Computed values

AgCuZnSnTe4 (I-4), Sb on Sn's site, in the growth that favours it most; r2SCAN+rVV10 with HSE06 band edges; ΔH_f (E_F = E_VBM + E_g/2): 0.68 eV
MgZnO2 (Pmc2_1, orthorhombic), zinc-site thulium (TmZn), in the growth regime where the defect forms most readily; r2SCAN with HSE06 band edges (remark: further charges may be stable); ΔH_f (E_F = E_VBM + E_g/2): 0.02 eV
Ba2SrWO6 (R-3, rhombohedral), oxygen vacancy (VO), in the growth regime where the defect forms most readily; r2SCAN with HSE06 band edges (remark: further charges may be stable); ΔH_f (E_F = E_VBM + E_g/2): -1.68 eV
wurtzite AlN (P63mc), Ni on Al's site, in the growth that favours it most; r2SCAN with HSE06 band edges; ΔH_f (E_F = E_VBM + E_g/2): 2.73 eV